r²SCAN gives CaAg<sub>4</sub>Zn<sub>2</sub> [#139] a N(E<sub>F</sub>) of 0.36 per eV per atom.
r2SCAN+rVV10 gives Ca<sub>3</sub>YSe<sub>4</sub> [#65] a N(E<sub>F</sub>) of 0.24 per eV per atom.
r²SCAN gives TaZnGa [Amm2] a N(E<sub>F</sub>) of 0.19 per eV per atom.
r2SCAN+rVV10 gives La<sub>4</sub>PTeS<sub>2</sub> [#10] a N(E<sub>F</sub>) of 0.44 per eV per atom.
r²SCAN gives NiAs-type ZrTe a N(E<sub>F</sub>) of 0.38 per eV per atom.
r²SCAN predicts that La<sub>2</sub>PdAu<sub>3</sub>Si<sub>4</sub> [#115] has a N(E<sub>F</sub>) of 0.41 per eV per atom.
r²SCAN gives Ag<sub>4</sub>OF<sub>2</sub> [#12] a N(E<sub>F</sub>) of 0.050 per eV per atom.
r²SCAN gives Hf<sub>4</sub>ZrC<sub>4</sub> [#87] a N(E<sub>F</sub>) of 0.21 per eV per atom.
r²SCAN gives orthorhombic Ag1 N1 Sc3 [Imma] a N(E<sub>F</sub>) of 0.84 per eV per atom.
r²SCAN predicts that Sr3Rh4Ga4 [I-43m] has a N(E<sub>F</sub>) of 0.45 per eV per atom.
r²SCAN predicts that Hf<sub>2</sub>NbZn [#123] has a N(E<sub>F</sub>) of 1.06 per eV per atom.
r²SCAN gives Ti<sub>2</sub>GaSb<sub>3</sub> [#115] a N(E<sub>F</sub>) of 0.42 per eV per atom.